V5N2H4 (I4/mmm) by GGA-PBE => total spin moment per formula unit 0.00 μB
cubic CV3Zr3 (Fd-3m) by GGA-PBEsol => total spin moment per formula unit 0.00 μB
Tb2Er3Si4 (P21/c) by r²SCAN (remark: 4f moments left out; the magnetic order is undecided) => total spin moment per formula unit 0.83 μB
rhombohedral CoF6Ir (R-3) by GAM (remark: other calculations of this phase find no net moment) => total spin moment per formula unit 4.0 μB
tetragonal FSb2SeSr (I4/mmm) by r2SCAN+rVV10 => total spin moment per formula unit 0.00 μB
Ti2(OH)2C (R-3m) by r2SCAN+D4 => total spin moment per formula unit 0.00 μB
tetragonal CdMgSe2 (P-4m2) by r2SCAN+rVV10 => total spin moment per formula unit 0.00 μB
Cu3Au-type GeMn3 by r²SCAN (remark: other calculations of this phase find no net moment) => total spin moment per formula unit 9.40 μB
trechmannite (AgAsS2) by r2SCAN+rVV10 => total spin moment per formula unit 0.00 μB
hexagonal CrHf3N5 (P-6m2) by r²SCAN => total spin moment per formula unit 0.00 μB
CrNiTe2 (P-3m1) by GGA-PBEsol (remark: another spin order may be lower) => total spin moment per formula unit 2.62 μB
orthorhombic Fe3MgO5 (Cmcm) by r²SCAN (remark: not the ground state) => total spin moment per formula unit 14.00 μB
monoclinic Al2K3Mn5O14 (Cm) by r2SCAN+rVV10 => total spin moment per formula unit 0.00 μB
MnNb2O6 (Pbcn) by r2SCAN+rVV10 (remark: in its own antiferromagnetic order) => total spin moment per formula unit 0.00 μB
orthorhombic HfLaO6Ta (Pna21) by r²SCAN => total spin moment per formula unit 0.00 μB
TiCl2 (Fm-3m) by PW91 (remark: another spin order may be lower) => total spin moment per formula unit 2.00 μB
inverse spinel zinc orthostannate (P4122) by r²SCAN => total spin moment per formula unit 0.00 μB
cubic Ge4Si3Sn (P-43m) by r2SCAN+rVV10 => total spin moment per formula unit 0.00 μB
AmPO4 (P21/c) by r²SCAN => total spin moment per formula unit 6.0 μB
hexagonal Dy2Ni2Te (P-6m2) by GGA-PBEsol (remark: another spin order may be lower) => total spin moment per formula unit 9.59 μB
orthorhombic CoEuTl (Pnma) by PBE+U (remark: another spin order may be lower) => total spin moment per formula unit 6.18 μB
SrZn2Te3 (Cc) by r2SCAN+rVV10 => total spin moment per formula unit 0.00 μB
cubic FePd2Sn (Fm-3m) by r²SCAN (remark: the magnetic order is undecided) => total spin moment per formula unit 3.39 μB
rhombohedral Fe13O14 (R-3) by r2SCAN+U => total spin moment per formula unit 4.00 μB